When the (130) surface of BaZrGeO5 in C2/c (ending in 2 O over O) is calculated with r2SCAN, the outer atoms move out from slab middle (O) is -0.24 Å.
We ran r2SCAN on orthorhombic Ga₂Ba₃Si₃ in Cmcm, no. 63 and found that its unscreened plasma energy of free electrons is 2.45 eV, its least unscreened plasma energy over polarisations is 1.90 eV, its lowest plasmon is 11.12 eV, its sunlight absorbed by an opaque piece is 54 %, its daylight through a 10 nm film is 36 % and its width of hyperbolic range is 0.00 eV.
We ran r2SCAN+rVV10 shifted to the HSE06 gap on ScSbTe3 in Pnma and found that its refractive index at 589 nm (along a) is 4.23, its refractive index at 589 nm (along b) is 5.26 and its refractive index at 589 nm (along c) is 4.96.
When the (110) surface of Ti2FeIr in Fm-3m (8.5 Å film) is calculated with r2SCAN (remark: doubtful), the work function is 4.41 eV.
When Rb3Ba2RhO6 in C2/m is calculated with r2SCAN, the site moments (Rh) is 0.94 μB.
When the (60-1) surface of La4CoSn in C2/m (no spin) is calculated with PBEsol (remark: perhaps lowered by a distortion), the surface energy is 0.84 J/m2.
When the 121Sb Mössbauer spectrum of Hf2Ru5B2Sb in P4/mbm is calculated with r2SCAN, the isomer shift against InSb (Sb) is 3.74 mm/s, the quadrupole coupling (Sb) is -6.48 mm/s, the field gradient Vzz (Sb) is 14.8 ×10²¹ V/m² and the field gradient's asymmetry (Sb) is 0.00.
We ran r2SCAN+U on CaLaCoFeO6 in Pc and found that its calculated band gap is 0.49 eV.